First-principles data

Formula	Space group	Theory	Result
tetragonal BiOTeSe₂	P4/nmm, No. 129	r²SCAN	interband ε2 (3 eV) 9.4; interband ε2 (5 eV) 7.5
orthorhombic SrCaAuGa	Amm2, No. 38	r²SCAN	interband ε2 (0.5 eV) 46; interband ε2 (0.75 eV) 35; interband ε2 (1 eV) 24; interband ε2 (1.25 eV) 21; interband ε2 (1.5 eV) 14; interband ε2 (2 eV) 9.6